Computed values

At the Meep, on r²SCAN with the gap of HSE06 level, defect chalcopyrite ZnAl2Te4 shows a wire-grid extinction ratio at 193 nm of 21.4 dB and a wire-grid transmittance at 193 nm of 32 %.